First-principles data

DFT-PBEsol gives BaPd3Au2 in P6/mmm an ab-plane ρ × λ of 21.68 10⁻¹⁶ Ω m², a c-axis resistivity scaling figure of merit (ρ0λ) of 13.11 10⁻¹⁶ Ω m², a ν_VRH of 0.320, a vL (polycrystal) of 3.880 km/s, a transverse acoustic velocity vT in polycrystalline form of 1.995 km/s and an elastic Debye temperature θD of 245.8 K. DFT-PBEsol predicts that rock salt ZrN in Fm-3m (uniaxial strain ε = -1.2% along [001]) has an ab-plane ρ × λ of 6.605 10⁻¹⁶ Ω m², a c-axis resistivity scaling figure of merit (ρ0λ) of 6.564 10⁻¹⁶ Ω m², a strain-induced change in total energy of 3.122 meV per atom and an applied uniaxial stress (σ > 0 for tension) of -7.200 GPa. DFT-PBEsol predicts that MgLaAu2Zn2 in P-3m1 has an ab-plane ρ × λ of 11.96 10⁻¹⁶ Ω m², a c-axis resistivity scaling figure of merit (ρ0λ) of 16.52 10⁻¹⁶ Ω m² and a ν_VRH of 0.404. DFT (r2SCAN) gives HfTiZnCu in P4mm (lattice parameters set to HfTiAuCu values) an ab-plane ρ × λ of 14.00 10⁻¹⁶ Ω m² and a c-axis resistivity scaling figure of merit (ρ0λ) of 65.72 10⁻¹⁶ Ω m². vdW-DF2 gives fcc Ir in Fm-3m (+1.6% biaxial strain in the (111) plane, other dimensions held) an ab-plane ρ × λ of 3.951 10⁻¹⁶ Ω m², a c-axis resistivity scaling figure of merit (ρ0λ) of 4.086 10⁻¹⁶ Ω m², a strain-induced change in total energy of 15.14 meV per atom and an average in-plane stress (tensile positive) of 9.214 GPa. DFT-PBEsol gives Ta3W2Ru in P3m1 an ab-plane ρ × λ of 10.98 10⁻¹⁶ Ω m², a c-axis resistivity scaling figure of merit (ρ0λ) of 11.80 10⁻¹⁶ Ω m², a ν_VRH of 0.309, a vL (polycrystal) of 4.940 km/s, a transverse acoustic velocity vT in polycrystalline form of 2.596 km/s and an elastic Debye temperature θD of 342.0 K. DFT-PBEsol gives SrCaZn2Si2 in P-3m1 an ab-plane ρ × λ of 51.39 10⁻¹⁶ Ω m², a c-axis resistivity scaling figure of merit (ρ0λ) of 83.09 10⁻¹⁶ Ω m², a ν_VRH of 0.193, a vL (polycrystal) of 5.366 km/s, a transverse acoustic velocity vT in polycrystalline form of 3.309 km/s and an elastic Debye temperature θD of 389.7 K. DFT (r2SCAN) predicts that Ti3Sn in P4/mmm has an ab-plane ρ × λ of 16.77 10⁻¹⁶ Ω m² and a c-axis resistivity scaling figure of merit (ρ0λ) of 16.44 10⁻¹⁶ Ω m².